formula; space group; method; remark; result; observed
NiGa2Se4; I-42m; HSE; -; mean atomic volume 24.4 A^3/atom; -
NiCr2O4; Fd-3m; HSEsol; in the listed cell's axes, as a mean over any domains of the calculated Imma structure; "elastic constant C11 273 GPa; elastic constant C12 182 GPa; elastic constant C13 182 GPa; elastic constant C33 273 GPa; elastic constant C44 90.6 GPa; elastic constant C66 90.6 GPa"; C11 252 GPa (spinel), C12 140 GPa (spinel), C44 83.5 GPa (spinel)